crystal, symmetry, functional, energy above hull [meV/atom], cohesive energy [eV/atom], density [g/cm³], formation energy with spin-orbit coupling [eV/atom]
triclinic PuAu2KBr8, P-1, r²SCAN+rVV10, 105, 2.99, 5.61, -0.978